Computed values

Crystal; Space group; Functional; Remark; Result
BaPbSe6Sn2; P4/mmm; LDA; -; "unit-cell volume (10 atoms) 287.8 Å³; volume per atom 28.78 Å³"
Ga2In2S3Te; Cm; PET-OMAD-S+D3(BJ) (machine-learned potential); -; "unit cell volume 799.9 Å³; number of formula units Z 4; volume per atom 25.00 Å³"
Ta4CN3; P2/m; BLYP; -; unit cell volume (8 atoms) 90.02 Å³
Ba2ZnO2Br2; C2/m; HISS+SOC; -; "unit cell volume (Z = 2) 348.4 Å³; volume per atom 24.89 Å³"
Co2FeNi; R3m; EAM (force field); -; "unit cell volume (hexagonal axes) 134.0 Å³; number of atoms in the cell 12; volume per atom 11.17 Å³"
RuPdP; F-43m; optB88-vdW; -; "cell volume V 178.5 Å³; number of atoms in the cell 12"
Ge2LaO6Rb; P4/mmm; PBEsol; -; unit cell volume (10 atoms) 113.4 Å³
hcp Al; P63/mmc; PBEsol; -; cell volume V (2 atoms) 32.65 Å³
ordered NbMo0.5W2.5; Immm; PBEsol; -; "cell volume 256.3 Å³; number of atoms in the cell 16"
Pd2SrZn3; P6/mmm; r²SCAN; -; "cell volume 109.9 Å³; number of formula units Z 1"
Sr2CrRuO6; P63mc; r²SCAN; -; cell volume (20 atoms) 245.8 Å³
F6GeIr; R-3; PBEsol; doubtful; unit cell volume (hexagonal axes, Z = 3) 328.7 Å³
AgCl6KMn; P312; MACE-MPA-0 (machine-learned potential); -; "volume of the conventional unit cell 269.9 Å³; number of formula units Z 1; volume per atom 29.99 Å³"
Y2ScIn3; P4/mmm; PBE; -; "unit cell volume 151.9 Å³; number of formula units Z 1; volume per atom 25.32 Å³"
Ca2RuAu3O6; C2/m; MACE-MPA-0 (machine-learned potential); -; cell volume V (24 atoms) 365.2 Å³
Fe3Ni4Pt4; Immm; r²SCAN; -; "cell volume V 283.4 Å³; number of atoms in the cell 22"